HfFeTlS₃ (Cmcm, no. 63); r2SCAN; g(EF): 0.21 per eV per atom
Al₂CuLaSi (I4mm, no. 107); r2SCAN; unscreened plasma energy of the conduction electrons: 3.18 eV; smallest principal Drude plasma energy ħω_p: 2.41 eV; ħω of the lowest plasmon: 14.31 eV; solar absorptance of an opaque sample: 41 %; visible light transmittance of a 10 nm film: 20 %; width of the hyperbolic frequency range: 0.00 eV
Ta₅Te₄ (I4/m, no. 87); PBEsol; V/N: 21.0 Å^3/atom
MgMnV(PO4)2F2 (P-1), (001) surface, ending in O over V; r2SCAN; E_vac − EF: 6.38 eV
monolayer GaS on Mo(111); r2SCAN+rVV10 (remark: the sheet didn't stay whole); ideal work of separation (unrelaxed): 2.810 J/m²; interlayer distance: 1.858 Å; WF of the contact: 3.983 eV; vacuum level shift on adding the 2D layer: 0.612 eV
NpInPbCl₆ (P-31c, no. 163), Np-237 Moessbauer spectrometry; r2SCAN; Np isomer shift relative to NpAl₂: 29 mm/s
V₆Li₂O₁₅ (C2/m, no. 12); r2SCAN+U; average Bader volume of Li: 3.9 Å³; average Bader volume of V: 6.7 Å³; average Bader volume of O: 14.1 Å³
Cr2InAs3 (Cmc21); r2SCAN+rVV10; V/N: 18.7 Å^3/atom
In₂GeS (I-42d, no. 122); r2SCAN+rVV10; bulk modulus K: 54 GPa
SrGeS₂ (Pmc2₁, no. 26), calculated at 300 K; r2SCAN; lattice contribution to the thermal conductivity parallel to a: 2.9 W/m·K; κL,b: 2.1 W/m·K; c-axis lattice thermal conductivity: 1.9 W/m·K
CuThPO (P4/nmm, no. 129); r2SCAN + spin-orbit coupling (remark: The undoped crystal's own electrons and holes change the coefficient by 10 μV/K or more up to 10²⁰ per cm³ at 300 K, up to 10²⁰ at 600 K and up to 10²⁰ at 900 K, and the second set's often at heavier doping and lower temperature too. Those values, of which some even have their sign reversed, hang on the overlap, and on giving electrons and holes the same relaxation time. r2SCAN can close a real gap); carrier concentration n = p in the undoped material at 300 K: 4.3e+19 per cm³; carrier concentration n = p in the undoped material at 600 K: 7.8e+19 per cm³; carrier concentration n = p in the undoped material at 900 K: 1.2e+20 per cm³
ordered Hf₀.₅Zr₀.₅C (P4/nmm, no. 129); r2SCAN; formation energy per atom: -1.04 eV per atom
NiPSe₃ (C2/m, no. 12); r2SCAN+rVV10; formation energy per atom: -0.28 eV per atom
Zn₂Rh₃Sr (P6/mmm, no. 191); PBEsol; V/N: 17.0 Å^3/atom
Cd2GeSiAs4 (I-4), Tm on Cd's site, site 2c at 0 0.5 0.25, in the growth that favours it most; r2SCAN+rVV10 with HSE06 band edges; formation energy in the +1 charge state with the Fermi level at the valence band maximum: 1.36 eV; formation energy in the 0 charge state with the Fermi level at the valence band maximum: 2.36 eV; formation energy in the -1 charge state with the Fermi level at the valence band maximum: 3.83 eV
ZrNCl monolayer/Sb(0001); r2SCAN+rVV10; ideal work of separation (unrelaxed): 0.198 J/m²; interlayer distance: 3.52 Å; WF of the contact: 4.33 eV; vacuum level shift on adding the 2D layer: 0.429 eV
Si₂CN₄ (Aea2, no. 41), biaxially strained by -4.5% in the (010) plane, cell otherwise fixed; DD-r2SCANH; theoretical minimum direct energy gap: 7.287 eV
CaMg8Cu4 (I4/mmm); r2SCAN; CIE 1976 lightness: 89; CIELAB a* (+ red, − green): 1; colour coordinate b*: 6; CIELAB chroma C*: 6
K2CdSnBr6 (R3); PBEsol; lowest zone-center optical phonon frequency (negative if imaginary): 33.15 1/cm
GeSb4S7 (P21/m); r2SCAN+rVV10; germanium phonon band centre: 119 1/cm; antimony phonon band centre: 105 1/cm; sulfur phonon band centre: 216 1/cm
Ir₂TaTiSr (I-4m2, no. 119); r2SCAN; reflectance at a wavelength of 450 nm: 44 %; reflectance at a wavelength of 550 nm: 41 %; reflectance at a wavelength of 633 nm: 45 %; reflectance at a wavelength of 650 nm: 45 %
LaF₃ (Pnma, no. 62); r2SCAN; energy above the convex hull: 12 meV per atom; cohesion energy: 6.14 eV per atom; theoretical density: 5.69 g/cm^3; vs experiment: LaF3 (P-3c1): cohesive energy = 6.13 eV per atom (heats of formation), density = 5.9 g/cm³ (293 K)
Ca₄CsP₂As (P4/mmm, no. 123); MACE-MPA-0 (machine-learned potential); bulk modulus K: 21 GPa
Al₃Mo/a-Al₂O₃ gate stack; r2SCAN with HSE06 band edges (remark: a learned potential made the glass; doubtful); Schottky barrier to the valence band: 4.43 eV